DFT results

HfC<sub>2</sub>N<sub>4</sub> (Pbcn, No. 60) was studied in DFT-r2SCAN, where its isochoric heat capacity (50 K) equals 22.4 J/(mol K), its isochoric heat capacity (100 K) equals 52.5 J/(mol K), its isochoric heat capacity (200 K) equals 91.0 J/(mol K), its isochoric heat capacity (298 K) equals 112.0 J/(mol K), its isochoric heat capacity (600 K) equals 141.4 J/(mol K) and its isochoric heat capacity (1000 K) equals 157.5 J/(mol K).

LiNaSiF<sub>6</sub> (P312, No. 149) was studied in DFT-r2SCAN, where its vibrational entropy (50 K) equals 12.6 J/(mol K), its vibrational entropy (100 K) equals 44.1 J/(mol K), its vibrational entropy (200 K) equals 114.3 J/(mol K), its vibrational entropy (298 K) equals 174.6 J/(mol K), its vibrational entropy (600 K) equals 308.7 J/(mol K) and its vibrational entropy (1000 K) equals 417.6 J/(mol K).

Ir<sub>2</sub>Nb (P-1, No. 2) was studied in PBEsol+DMFT, where its electronic heat capacity coefficient γ equals 5.745 mJ/(mol K²).

Within DFT-r2SCAN, ScPdAgIn (F-43m) is found to have an energy above hull of 15 meV/atom, a cohesive energy of 3.94 eV/atom, a states at Fermi level of 0.52 per eV per atom, an unenhanced Sommerfeld coefficient of 4.88 mJ/(mol K²) and a density of 8.51 g/cm³.

Within PBEsol+DMFT, GaOsNbMg(110) surface (F-43m, No. 216) (t<sub>film</sub> = 6.6 Å) is found to have an electronic heat capacity coefficient γ of 10.440 mJ/(mol K²).

Within DFT-r2SCAN, SrS<sub>2</sub> (I4/mcm, No. 140) is found to have an entropy at 298.15 K of 96.39 J/(mol K).

Within DFT-r2SCAN, BaLaB<sub>2</sub>O<sub>6</sub> (C2/c, No. 15) is found to have an energy above hull of 89 meV/atom, a cohesive energy of 6.46 eV/atom, a states at Fermi level of 0.33 per eV per atom, an unenhanced Sommerfeld coefficient of 7.8 mJ/(mol K²) and a density of 4.47 g/cm³.

Nb<sub>5</sub>Ba<sub>2</sub>O<sub>9</sub> (P4/mmm, No. 123) (+1% (001) biaxial strain) was studied in PBEsol+DMFT, where its electronic heat capacity coefficient γ equals 9.60 mJ/(mol K²).

Sn<sub>4</sub>TeSe<sub>2</sub>S (P2/m, No. 10) was studied in r²SCAN+rVV10, where its energy above hull equals 74 meV/atom, its cohesive energy equals 3.47 eV/atom, its states at Fermi level equals 0.02 per eV per atom, its unenhanced Sommerfeld coefficient equals 0.40 mJ/(mol K²), its density equals 6.00 g/cm³ and its formation energy with spin-orbit coupling equals -0.356 eV/atom.

luzonite-type Ga<sub>3</sub>InN<sub>4</sub> was studied in DFT-PBEsol, where its mean linear thermal expansion coefficient at 300 K equals 4.113 10⁻⁶/K, its mean Grüneisen parameter at 300 K equals 0.858, its heat capacity at constant pressure at 300 K equals 147.12 J/(mol K) and its entropy at 298.15 K equals 144.88 J/(mol K).

Within DFT-r2SCAN, TaNi3Pt4 (I4/mmm) is found to have an energy above hull of 29 meV/atom, a cohesive energy of 5.98 eV/atom, a states at Fermi level of 0.67 per eV per atom, an unenhanced Sommerfeld coefficient of 12.56 mJ/(mol K²), a density of 17.06 g/cm³ and a formation energy with spin-orbit coupling of -0.394 eV/atom.

Within DFT-PBEsol, InCdAsS (R3m, No. 160) is found to have a lowest optical phonon at the zone centre (negative if imaginary) of 40.98 cm⁻¹, a mean linear thermal expansion coefficient at 300 K of 5.760 10⁻⁶/K, a mean Grüneisen parameter at 300 K of 0.675, a heat capacity at constant pressure at 300 K of 94.40 J/(mol K) and an entropy at 298.15 K of 150.48 J/(mol K).